First-principles data

CuGaSeS [Cc, monoclinic] by r2SCAN+rVV10 → change of the mean refractive index with pressure -10.79 10⁻³ per GPa, largest stress-optic coefficient 34.6 per TPa, largest acousto-optic figure of merit for longitudinal sound 38.87 10⁻¹⁵ s³/kg, largest Brillouin figure n⁷p²/ρv 224.9 10⁻⁹ m² s/kg